Computed values

Compound & Symmetry & Functional & Result \\
\hline
V2CrAl & P4/mmm & DFT (r2SCAN) & number of electrons in occupied 3d states per V atom 3.9; E_F-referenced center of mass of the occupied V 3d partial DOS -1.81 eV; number of electrons in occupied 3d states per Cr atom 5.2; E_F-referenced center of mass of the occupied Cr 3d partial DOS -1.91 eV; number of electrons in occupied 3p states per Al atom 2.5; E_F-referenced center of mass of the occupied Al 3p partial DOS -3.12 eV \\
W4FeIr5 & P4/mmm, no. 123 & DFT (r2SCAN) & number of electrons in occupied 5d states per W atom 4.9; E_F-referenced center of mass of the occupied W 5d partial DOS -3.34 eV; number of electrons in occupied 3d states per Fe atom 6.5; E_F-referenced center of mass of the occupied Fe 3d partial DOS -3.84 eV; number of electrons in occupied 5d states per Ir atom 7.9; E_F-referenced center of mass of the occupied Ir 5d partial DOS -3.71 eV \\
Mn2NiIr & I-4m2, no. 119 & DFT (r2SCAN) & number of electrons in occupied 3d states per Mn atom 5.6; E_F-referenced center of mass of the occupied Mn 3d partial DOS -3.08 eV; number of electrons in occupied 3d states per Ni atom 8.8; E_F-referenced center of mass of the occupied Ni 3d partial DOS -1.98 eV; number of electrons in occupied 5d states per Ir atom 8.2; E_F-referenced center of mass of the occupied Ir 5d partial DOS -3.23 eV \\
AgCrTiS4 & I2_12_12_1, no. 24 & DFT (r2SCAN) & number of electrons in occupied 4d states per Ag atom 9.7; Ag 4d-band center vs. VBM (occupied states) -3.80 eV; number of electrons in occupied 3d states per Cr atom 4.7; Cr 3d-band center vs. VBM (occupied states) -2.48 eV; number of electrons in occupied 3d states per Ti atom 2.5; Ti 3d-band center vs. VBM (occupied states) -3.36 eV \\
Ba4PCl5 & Immm, no. 71 & r²SCAN+rVV10 & number of electrons in occupied 5p states per Ba atom 6.0; Ba 5p-band center vs. VBM (occupied states) -13.10 eV; number of electrons in occupied 3p states per P atom 5.0; P 3p-band center vs. VBM (occupied states) -0.37 eV; number of electrons in occupied 3p states per Cl atom 5.8; Cl 3p-band center vs. VBM (occupied states) -4.16 eV \\
C10H14N2O3 & P-1, no. 2 & r²SCAN+rVV10 & number of electrons in occupied 2p states per C atom 2.8; C 2p-band center vs. VBM (occupied states) -5.07 eV; number of electrons in occupied 1s states per H atom 0.6; H 1s-band center vs. VBM (occupied states) -5.55 eV; number of electrons in occupied 2p states per O atom 4.5; O 2p-band center vs. VBM (occupied states) -3.46 eV \\
CaLa2Ni6Pt3 & R-3m, no. 166 & DFT (r2SCAN) & number of electrons in occupied 5d states per La atom 2.5; E_F-referenced center of mass of the occupied La 5d partial DOS -2.92 eV; number of electrons in occupied 4f states per La atom 0.3; E_F-referenced center of mass of the occupied La 4f partial DOS -2.05 eV; number of electrons in occupied 3d states per Ni atom 8.8; E_F-referenced center of mass of the occupied Ni 3d partial DOS -1.79 eV \\
Ag5GaTe6 & C2/m & r²SCAN+rVV10 & number of electrons in occupied 4d states per Ag atom 9.8; E_F-referenced center of mass of the occupied Ag 4d partial DOS -4.54 eV; number of electrons in occupied 4s states per Ga atom 1.3; E_F-referenced center of mass of the occupied Ga 4s partial DOS -6.41 eV; number of electrons in occupied 4p states per Ga atom 1.9; number of electrons in occupied 5s states per Te atom 1.8 \\
Eu2Mg3H10 & C2/m, no. 12 & DFT (r2SCAN) & number of electrons in occupied 5d states per Eu atom 1.5; Eu 5d-band center vs. VBM (occupied states) -4.81 eV; number of electrons in occupied 4f states per Eu atom 7.0; Eu 4f-band center vs. VBM (occupied states) -0.26 eV; number of electrons in occupied 1s states per H atom 1.4; H 1s-band center vs. VBM (occupied states) -4.88 eV \\
LuRh3B & Pm-3m, no. 221 & DFT (r2SCAN) & number of electrons in occupied 5d states per Lu atom 1.9; E_F-referenced center of mass of the occupied Lu 5d partial DOS -2.72 eV; number of electrons in occupied 4f states per Lu atom 14; E_F-referenced center of mass of the occupied Lu 4f partial DOS -4.09 eV; number of electrons in occupied 4d states per Rh atom 8.3; E_F-referenced center of mass of the occupied Rh 4d partial DOS -2.64 eV \\
LaYCu2GeSi & P3m1, no. 156 & DFT (r2SCAN) & number of electrons in occupied 3p states per Si atom 3.4; E_F-referenced center of mass of the occupied Si 3p partial DOS -2.41 eV \\
La2Co3Ni & R-3m, no. 166 & DFT (r2SCAN) & number of electrons in occupied 3d states per Ni atom 8.9; E_F-referenced center of mass of the occupied Ni 3d partial DOS -2.00 eV \\
FeP3 & P-1, no. 2 & DFT (r2SCAN) & number of electrons in occupied 3d states per Fe atom 7.1; Fe 3d-band center vs. VBM (occupied states) -1.73 eV; number of electrons in occupied 3p states per P atom 3.4; P 3p-band center vs. VBM (occupied states) -4.47 eV \\
La2Co2Rh3B4 & Fmmm, no. 69 & DFT (r2SCAN) & number of electrons in occupied 4d states per Rh atom 8.1; E_F-referenced center of mass of the occupied Rh 4d partial DOS -3.36 eV; number of electrons in occupied 2p states per B atom 2.4; E_F-referenced center of mass of the occupied B 2p partial DOS -3.80 eV \\
LiInPaSe3 & P2_1/m, no. 11 & r²SCAN+rVV10 & number of electrons in occupied 4p states per Se atom 4.5; Se 4p-band center vs. VBM (occupied states) -3.03 eV \\
YMo2SbO9 & C2/c, no. 15 & DFT (r2SCAN) & number of electrons in occupied 4d states per Y atom 1.0; Y 4d-band center vs. VBM (occupied states) -3.41 eV; number of electrons in occupied 4d states per Mo atom 3.4; Mo 4d-band center vs. VBM (occupied states) -4.27 eV; number of electrons in occupied 5s states per Sb atom 1.5; Sb 5s-band center vs. VBM (occupied states) -5.59 eV \\